First-principles data

VTe (vanadium monotelluride) (space group Cmcm, orthorhombic); MACE-MPA-0+D3(BJ) (machine-learned potential); unit cell volume: 162.4 Å³; number of formula units Z: 4
Pd2InGa (space group Cmmm); r2SCAN meta-GGA; cell volume: 128.0 Å³; number of formula units Z: 2
BaGdNi4Si4 (space group P4/mmm); r2SCAN meta-GGA; volume of the unit cell: 170.7 Å³; number of atoms in the cell: 10
zinc-blende HgSe (space group F-43m); DFT (PBEsol); unit cell volume: 230.4 Å³; number of formula units Z: 4
intermetallic NbNi3 (space group Pm-3m, cubic); DFT (PBEsol); cell volume: 48.04 Å³; number of formula units Z: 1
GaAlAsSb (space group R3m); PET-OMAD-S (machine-learned potential); unit cell volume (hexagonal axes, 12 atoms): 311.2 Å³
intermetallic La5Pt3 (space group P63/mcm, hexagonal); r2SCAN meta-GGA; unit-cell volume (16 atoms): 447.8 Å³; volume per atom: 27.99 Å³
FrAu3S2 (space group P-3m1); LDA+SOC; unit cell volume: 160.5 Å³; number of atoms in the cell: 6; volume per atom: 26.74 Å³